Computed values

Ra₂PdAmO₆ (Fm-3m, No. 225)
functional: DFT (r2SCAN)
net magnetic moment μ: 0.50 μ_B/atom

1:2 ordered perovskite Ba₃MgTa₂O₉
functional: DFT (r2SCAN)
distance between the nearest tantalum and oxygen atoms: 1.93 Å
distance between the nearest magnesium and oxygen atoms: 2.12 Å
distance between the nearest barium and oxygen atoms: 2.88 Å

Ce₃ZnAlS₇ (P6₃, No. 173), at 300 K
functional: DFT (r2SCAN)
phonon thermal conductivity in the a direction inside one 100 nm grain: 1.0 W m-1 K-1
lattice thermal conductivity along the b axis within a single 100 nm grain: 1.0 W m-1 K-1
κ_L along c in a single 100 nm grain: 1.5 W m-1 K-1

TlBi₂Cl₇ (P-1, No. 2)
functional: r2SCAN+rVV10 and r2SCAN
electron Fröhlich parameter α_e: 6.77
Fröhlich electron-phonon coupling parameter for holes: 7.49
average LO phonon energy: 22 meV

CaMg₃SiN₄ (I4₁/a, No. 88), P atom occupying a Si lattice site (P(Si)), in the growth that favours it most
functional: r2SCAN with HSE06 band edges
defect formation enthalpy with the Fermi energy at midgap: -0.25 eV

Ba₂MgGa₂P₄ (C2/m, No. 12), at 300 K
functional: DFT (r2SCAN)
median speed of heat-carrying phonons along the highest-κ direction: 1.8 km/s
median phonon lifetime (heat-carrying modes, κ_max direction): 4.6 ps

K₆Na₂MnW₆O₂₄·12H₂O (R-3m, No. 166)
functional: r2SCAN+U
net magnetic moment μ: 0.04 μ_B/atom

Sc₄Bi₃SbSe₄ (I4mm, No. 107)
functional: DFT (r2SCAN)
crystal density: 6.784 g/cm3
mean distance to the closest neighbouring atom: 2.821 Å
unit-cell edge length a: 5.480 Å
c: 20.28 Å
avg. distance from Sb to its 5 NNs: 3.053 Å
avg. distance from Bi to its 5 NNs: 3.084 Å

TbAg2In (Fm-3m), (111) surface, ending in half a plane of In over Ag
functional: DFT (r2SCAN)
outward shift δz of outer In atoms with respect to mid-slab: -0.27 Å

TlH₅P₂O₈ (C2/c, No. 15), electrons
functional: HSE06 with spin–orbit coupling
Seebeck coefficient at 900 K and a carrier concentration of 1e+18 cm⁻³: -754 μV K⁻¹
Seebeck coefficient at 900 K and a carrier concentration of 1e+19 cm⁻³: -556 μV K⁻¹
Seebeck coefficient at 900 K and a carrier concentration of 1e+20 cm⁻³: -357 μV K⁻¹
Seebeck coefficient at 900 K and a carrier concentration of 1e+21 cm⁻³: -159 μV K⁻¹

Cd₅Se₃Te₂ (R3m, No. 160)
functional: Stillinger-Weber (force field)
lowest q = 0 optical phonon frequency ν_opt (minus sign if imaginary): 34.07 cm⁻¹

Rb₂TlPa₃Se₈ (Cm, No. 8)
functional: r2SCAN+rVV10
DOS(E_F): 0.34 per eV per atom

Hf₃Mn₄Si₄ (Immm, No. 71)
functional: DFT (r2SCAN)
total DOS at the Fermi energy calculated with SOC: 0.40 per eV per atom
E_coh with spin-orbit coupling: 5.12 eV per atom

CaAm₂(BO₃)₂ (C2/m, No. 12)
functional: DFT (r2SCAN)
net magnetic moment μ: 1.27 μ_B/atom

FeRh4Ir4 (I4/mmm)
functional: DFT (r2SCAN)
relative change in magnetic moment per unit volumetric strain, (dM/M)/(dV/V): 1.15
bulk modulus: 302 GPa

SrCoP (I4₁md, No. 109)
functional: DFT (r2SCAN)
largest site-resolved magnetic moment: 1.66 μ_B
saturation magnetisation μ_0M_s: 0.00 T
unsigned degree of spin polarisation at E_F: 0.00 %
energy advantage of parallel spin alignment over the best alternative arrangement: -61 meV per magnetic atom

F-43m BN(110) on P4/nmm BiOF(001)
functional: r2SCAN+rVV10 with HSE06 band edges
VBM of the film relative to the substrate: 1.48 eV
CBM of the film relative to the substrate: 3.07 eV

double perovskite Sr₂SmSbO₆, Si atom occupying a Sb lattice site (Si(Sb))
functional: r2SCAN with HSE06 band edges
remark: further charges may be stable
free-to-bound emission linewidth at 300 K (electron capture in charge state 0): 0.72 eV

KCuMgCl₅ (C2/c, No. 15)
functional: r2SCAN+U+rVV10
distance between the nearest copper and chlorine atoms: 2.25 Å
distance between the nearest magnesium and chlorine atoms: 2.41 Å
distance between the nearest potassium and chlorine atoms: 3.07 Å

NiGeO₃ (R-3, No. 148), neutral O vacancy (V(O)), O-rich
functional: r2SCAN+U
defect formation enthalpy ΔH_f: 5.08 eV

Cd4SnSe5 (C2/m)
functional: DFT (r2SCAN)
N(E) within ~0.4 eV of E_F: 0.097 states/eV per atom

LiRh₂Mg (Fm-3m, No. 225)
functional: DFT (PBEsol)
remark: without LO-TO splitting
highest-frequency Γ mode without LO–TO splitting: 422 cm⁻¹

Sc₂Hf₃TaN₆ (C2/m, No. 12)
functional: DFT (r2SCAN)
free-carrier plasma energy without interband screening: 5.91 eV
lowest unscreened intraband plasma energy over electric-field directions: 4.86 eV
lowest-energy plasmon: 3.11 eV
width of the transparent window on the high-energy side of the plasmon: 0.20 eV
localised surface plasmon Q factor (−ε_1/ε_2) for 633 nm light: 4.1
solar absorptance at zero transmittance: 18 %

Ca₂TeAt₂ (P-3m1, No. 164)
functional: r2SCAN+rVV10
effective mass of electrons in the (001) plane: 0.45 mₑ
electron effective mass along the c axis: 0.98 mₑ

non-crystalline GeSe (atomic ratio Ge:Se = 19:81)
functional: r2SCAN+rVV10
remark: a learned potential made the glass
constant-volume specific heat (harmonic approximation, 100 K): 0.220 J/g·K
constant-volume specific heat (harmonic approximation, 150 K): 0.263 J/g·K
constant-volume specific heat (harmonic approximation, 200 K): 0.285 J/g·K
constant-volume specific heat (harmonic approximation, 250 K): 0.296 J/g·K
constant-volume specific heat (harmonic approximation, 300 K): 0.303 J/g·K
constant-volume specific heat (harmonic approximation, 400 K): 0.311 J/g·K

Rh₄PdAl₅(110) slab (P4/mmm, No. 123), 6.3 Å film
functional: SevenNet-0 (machine-learned potential)
surface energy: 1.73 J/m^2

Pb₅(PO₄)₃Cl (P6₃/m, No. 176)
functional: revPBE+D3
E_f: -1.85 eV per atom

ScPd₅In₄ (P4/mmm, No. 123)
functional: DFT (r2SCAN)
resistivity–mean free path product along the worst axis: 14.6 ×10⁻¹⁶ Ω m²

α-Mn₂SiO₄
functional: optB86b-vdW
elastic modulus C33: 237 GPa
elastic modulus C44: 41.2 GPa
elastic modulus C66: 32.6 GPa

Ba₃Mg₇Ge₄ (C2/m, No. 12)
functional: DFT (r2SCAN)
CIE L*: 76
CIELAB a*: 0.00
CIE b*: -2
CIELAB chroma: 2

Al3As2Sb (Immm)
functional: hybrid DFT (HSE06)
calculated VBM–CBM gap: 0.00 eV

InSe (I4/mmm, No. 139)
functional: DFT (r2SCAN)
bare plasma frequency ω_pl: 0.65 eV
v_F,rms: 3.21 ×10⁵ m/s
product of resistivity and mean free path: 400 ×10⁻¹⁶ Ω m²
minimum plasma frequency: 0.56 eV
largest principal value of ω_p: 0.80 eV
resistivity scaling figure of merit ρλ for the best axis: 286 ×10⁻¹⁶ Ω m²